First-principles data

With HSE06+SOC, we obtain for holes in BaCa2Te3 in P-3m1 a highest power factor over relaxation time (300 K) of 4.7 ×10¹⁰ W/(m K² s), a highest power factor over relaxation time (600 K) of 13 ×10¹⁰ W/(m K² s) and a highest power factor over relaxation time (900 K) of 21 ×10¹⁰ W/(m K² s).
With r²SCAN+SOC, we obtain for free holes in mercury beryllium selenide (Hg₄BeSe₅) in No. 82 (remark: The undoped crystal's own electrons and holes change the coefficient by 10 μV/K or more up to 10¹⁹ per cm³ at 300 K, up to 10¹⁹ at 600 K and up to 10²⁰ at 900 K, and the second set's often at heavier doping and lower temperature too. Those values, of which some even have their sign reversed, hang on the gap, and on giving electrons and holes the same relaxation time. r2SCAN usually makes a gap too narrow. HSE06 gives these bands a gap of 0.50 eV) a highest power factor over relaxation time (300 K) of 7.6 ×10¹⁰ W/(m K² s), a highest power factor over relaxation time (600 K) of 25 ×10¹⁰ W/(m K² s) and a highest power factor over relaxation time (900 K) of 42 ×10¹⁰ W/(m K² s).
Calculations on electron carriers in Cu₂B₂SeS₃ in No. 5 with HSE06+SOC yield a highest power factor over relaxation time (300 K) of 6.3 ×10¹⁰ W/(m K² s), a highest power factor over relaxation time (600 K) of 22 ×10¹⁰ W/(m K² s) and a highest power factor over relaxation time (900 K) of 42 ×10¹⁰ W/(m K² s).
Calculations on electron carriers in DyTiO₃Cl in No. 12 with r²SCAN+SOC (remark: The electrons are so heavy that they may hop rather than move in bands, which the calculation assumes) yield a highest power factor over relaxation time (300 K) of 8.7 ×10¹⁰ W/(m K² s), a highest power factor over relaxation time (600 K) of 13 ×10¹⁰ W/(m K² s) and a highest power factor over relaxation time (900 K) of 15 ×10¹⁰ W/(m K² s).
With r²SCAN+SOC, we obtain for electron carriers in GaSiTe in No. 166 (remark: The undoped crystal's own electrons and holes change the coefficient by 10 μV/K or more up to 10¹⁸ per cm³ at 900 K, and the second set's often at heavier doping and lower temperature too. Those values hang on the gap, and on giving electrons and holes the same relaxation time. r2SCAN usually makes a gap too narrow. HSE06 gives these bands a gap of 1.08 eV) a highest power factor over relaxation time (300 K) of 14 ×10¹⁰ W/(m K² s), a highest power factor over relaxation time (600 K) of 44 ×10¹⁰ W/(m K² s) and a highest power factor over relaxation time (900 K) of 85 ×10¹⁰ W/(m K² s).
Calculations on electrons in LiBiPd2O4 in P4/nmm with HSE06+SOC yield a highest power factor over relaxation time (with a coefficient of at least 100 microvolt per K, 900 K) of 31 ×10¹⁰ W/(m K² s).
With r²SCAN+SOC, we obtain for electron carriers in BaBAsO₅ in No. 152 a highest power factor over relaxation time (300 K) of 3.0 ×10¹⁰ W/(m K² s), a highest power factor over relaxation time (600 K) of 8.1 ×10¹⁰ W/(m K² s) and a highest power factor over relaxation time (900 K) of 14 ×10¹⁰ W/(m K² s).
With HSE06+SOC, we obtain for electrons in orthorhombic BaSi2 in Pnma a highest power factor over relaxation time (with a coefficient of at least 100 microvolt per K, 300 K) of 14 ×10¹⁰ W/(m K² s).
With HSE06+SOC, we obtain for holes in Ba4AgAuO6 in Cmcm a highest power factor over relaxation time (300 K) of 7.8 ×10¹⁰ W/(m K² s), a highest power factor over relaxation time (600 K) of 19 ×10¹⁰ W/(m K² s) and a highest power factor over relaxation time (900 K) of 30 ×10¹⁰ W/(m K² s).
Calculations on holes in CoAs2 in P21/c with r²SCAN+SOC (remark: The undoped crystal's own electrons and holes change the coefficient by 10 μV/K or more up to 10¹⁸ per cm³ at 300 K, up to 10²⁰ at 600 K and up to 10²⁰ at 900 K, and the second set's often at heavier doping and lower temperature too. Those values, of which some even have their sign reversed, hang on the gap, and on giving electrons and holes the same relaxation time. r2SCAN usually makes a gap too narrow. HSE06 gives these bands a gap of 0.28 eV) yield a highest power factor over relaxation time (300 K) of 9.4 ×10¹⁰ W/(m K² s), a highest power factor over relaxation time (600 K) of 21 ×10¹⁰ W/(m K² s) and a highest power factor over relaxation time (900 K) of 37 ×10¹⁰ W/(m K² s).
With r²SCAN+SOC, we obtain for free holes in monoclinic Li₂SnO₃ a highest power factor over relaxation time (300 K) of 36 ×10¹⁰ W/(m K² s).
With r²SCAN+SOC, we obtain for electron carriers in sodium sulfide (Na₂S₅) in No. 62 a highest power factor over relaxation time (300 K) of 14 ×10¹⁰ W/(m K² s), a highest power factor over relaxation time (600 K) of 26 ×10¹⁰ W/(m K² s) and a highest power factor over relaxation time (900 K) of 30 ×10¹⁰ W/(m K² s).
With r²SCAN+SOC, we obtain for electron carriers in platinum sulfide (PtS₂) in No. 166 (remark: The undoped crystal's own electrons and holes change the coefficient by 10 μV/K or more up to 10¹⁸ per cm³ at 900 K, and the second set's often at heavier doping and lower temperature too. Those values hang on the gap, and on giving electrons and holes the same relaxation time. r2SCAN usually makes a gap too narrow. HSE06 gives these bands a gap of 1.77 eV) a highest power factor over relaxation time (300 K) of 31 ×10¹⁰ W/(m K² s), a highest power factor over relaxation time (600 K) of 90 ×10¹⁰ W/(m K² s) and a highest power factor over relaxation time (900 K) of 140 ×10¹⁰ W/(m K² s).
With HSE06+SOC, we obtain for free holes in gamma-MnP₄ a highest power factor over relaxation time (600 K) of 20 ×10¹⁰ W/(m K² s) and a highest power factor over relaxation time (900 K) of 32 ×10¹⁰ W/(m K² s).
Calculations on electron carriers in α-SnO with r²SCAN+SOC (remark: The undoped crystal's own electrons and holes change the coefficient by 10 μV/K or more up to 10¹⁹ per cm³ at 300 K, up to 10¹⁹ at 600 K and up to 10²⁰ at 900 K, and the second set's often at heavier doping and lower temperature too. Those values hang on the gap, and on giving electrons and holes the same relaxation time. r2SCAN usually makes a gap too narrow. HSE06 gives these bands a gap of 0.27 eV) yield a highest power factor over relaxation time (300 K) of 4.7 ×10¹⁰ W/(m K² s), a highest power factor over relaxation time (600 K) of 13 ×10¹⁰ W/(m K² s) and a highest power factor over relaxation time (900 K) of 22 ×10¹⁰ W/(m K² s).
With HSE06+SOC, we obtain for free holes in ordered BaSe₀.₇₅S₀.₂₅ in No. 166 a highest power factor over relaxation time (with a coefficient of at least 100 microvolt per K, 300 K) of 7.2 ×10¹⁰ W/(m K² s).